Computed values

With DFT-PBEsol, we obtain for Ba1 Cd3 Mg2 (space group P4/mmm, No. 123) a unit cell volume (6 atoms) of 148.6 Å³ and a volume per atom of 24.77 Å³.
Calculations on Cu1 Ga1 Se2 (space group P2/m, No. 10) with rev-vdW-DF2 yield a cell volume of 174.2 Å³ and a number of formula units Z of 2.